According to DFT (r2SCAN), monoclinic CdSbS2Br in C2/m, No. 12 has a mean distance from the Sb site to its 5 nearest neighbours of 2.747 Å.